First-principles data

ThCr2GeC in Cmcm, double counting: fixed, bands: r2scan, kelvin: 600; r2SCAN+DMFT at 600 K with a fixed double counting, paramagnetic; band gap of the paramagnetic state from DMFT 0.0 eV; DMFT mass enhancement 1.39; Sommerfeld coefficient γ per formula unit from DMFT 11.5 mJ/(mol K²); largest long-lived local moment along one axis in paramagnetic DMFT 0.41 μ_B; largest equal-time local moment ⟨m_z²⟩^(1/2) from dynamical mean-field theory (DMFT) 2.01 μ_B
Mn₃Co₄Si in No. 229, double counting: fixed, bands: r2scan, kelvin: 600; r2SCAN+DMFT at 600 K with a fixed double counting, paramagnetic; band gap of the paramagnetic state from DMFT 0.0 eV; largest long-lived local moment along one axis in paramagnetic DMFT 3.17 μ_B; largest equal-time local moment ⟨m_z²⟩^(1/2) from dynamical mean-field theory (DMFT) 3.41 μ_B
NiTi₆N₇ in No. 139; PBEsol+DMFT at 600 K with a fixed double counting, paramagnetic; band gap of the paramagnetic state from DMFT 0.0 eV; DMFT mass enhancement 1.86; Sommerfeld coefficient γ per formula unit from DMFT 30.9 mJ/(mol K²); largest equal-time local moment ⟨m_z²⟩^(1/2) from dynamical mean-field theory (DMFT) 1.45 μ_B; largest long-lived local moment along one axis in paramagnetic DMFT 0.92 μ_B
Fe₃Pb₂ in No. 166; r2SCAN+DMFT at 600 K with a fixed double counting, paramagnetic; band gap of the paramagnetic state from DMFT 0.0 eV; largest equal-time local moment ⟨m_z²⟩^(1/2) from dynamical mean-field theory (DMFT) 2.46 μ_B; largest long-lived local moment along one axis in paramagnetic DMFT 2.00 μ_B